Simulation summary

CdMnGeO4 (No. 62) by r²SCAN+U+rVV10 → conventional cell volume 343.6 Å³, number of atoms in the cell 28
wurtzite cadmium oxide (No. 186) by r2SCAN → conventional cell volume 65.00 Å³, number of atoms in the cell 4
Sr5Ca (P4/mmm) by PBEsol+D3(BJ) → conventional cell volume (Z = 1) 279.2 Å³, volume per atom 46.54 Å³
CuFe3TiS4 (No. 215) by r2SCAN → conventional cell volume 158.0 Å³, number of atoms in the cell 9
PdCu4 (I4/m) by r2SCAN → conventional cell volume (Z = 2) 122.0 Å³
ScRhGe (No. 62) by r²SCAN+rVV10 → conventional cell volume (12 atoms) 197.8 Å³, volume per atom 16.48 Å³
YScPt (P4/nmm) by rSCAN → conventional cell volume 139.2 Å³, number of formula units Z 2, volume per atom 23.20 Å³
ScRuPdAl (No. 99) by r2SCAN → conventional cell volume (Z = 1) 61.36 Å³, volume per atom 15.34 Å³
WZrTi2N4 (Pmm2) by SevenNet-l3i5 (machine-learned potential) → conventional cell volume 83.31 Å³, number of formula units Z 1
NiV2Cl6 (No. 12) by r²SCAN+U → conventional cell volume 1610 Å³, number of atoms in the cell 72
full-Heusler MgPd2Sb by r2SCAN → conventional cell volume (Z = 4) 273.4 Å³, volume per atom 17.09 Å³
WVMo2S8 (No. 187) by rVV10 → conventional cell volume 220.7 Å³, number of formula units Z 1, volume per atom 18.39 Å³
ZrTaNb2N4 (No. 187) by r2SCAN → conventional cell volume 87.49 Å³, number of formula units Z 1
Ti3VC2N2 (No. 160) by PBEsol → conventional cell volume (hexagonal axes) 224.2 Å³, number of atoms in the cell 24
Rb2PtBr5 (No. 139) by HSEsol → conventional cell volume (32 atoms) 1116 Å³
CaGe (No. 63) by r2SCAN → conventional cell volume (Z = 8) 394.6 Å³
HfZrV4H8 (No. 82) by PBE → conventional cell volume (28 atoms) 232.9 Å³, volume per atom 8.317 Å³
NaFe2Ni3 (No. 191) by r2SCAN → conventional cell volume (6 atoms) 82.68 Å³
NaMo2O4 (P2/m) by r²SCAN+U → conventional cell volume (Z = 1) 94.50 Å³
Mg7Mo2O10 (No. 5) by r²SCAN+U → conventional cell volume 783.6 Å³, number of formula units Z 4
PdCu3As (No. 129) by r2SCAN → conventional cell volume (10 atoms) 134.3 Å³, volume per atom 13.43 Å³
Y4SnBiSe2 (No. 10) by r²SCAN+rVV10 → conventional cell volume (8 atoms) 217.6 Å³, volume per atom 27.20 Å³
K3TaS4 (No. 62) by r²SCAN+rVV10 → conventional cell volume 916.8 Å³, number of atoms in the cell 32
ZrGa2Si (No. 123) by PBEsol → conventional cell volume (4 atoms) 65.78 Å³, volume per atom 16.45 Å³